When orthorhombic Sr4MnTaO8 (Cmmm) is calculated with PBE+U, the total magnetization is 0.00 μB per formula unit.

We ran r²SCAN on cubic MgTiRuPt (F-43m) and found that its total magnetization is 0.00 μB per formula unit.

When monoclinic Ir2CoAl3 (C2/m) is calculated with r²SCAN (remark: another spin order may be lower), the total magnetization is 0.59 μB per formula unit.

We ran HSE06 on monoclinic LiNiO2 (P2_1/c) (remark: other calculations of this phase find no net moment) and found that its total magnetization is 1.0 μB per formula unit.

When NiC2O4 (P21/c) is calculated with r²SCAN, the total magnetization is 0.00 μB per formula unit.

When SrSeO3 (P21/m) is calculated with r²SCAN+rVV10, the total magnetization is 0.00 μB per formula unit.

When orthorhombic In2Si3B2O10 (Fdd2) is calculated with r²SCAN, the total magnetization is 0.00 μB per formula unit.

We ran PBE on orthorhombic NdSeCl (Pnma) (remark: 4f moments left out) and found that its total magnetization is 0.00 μB per formula unit.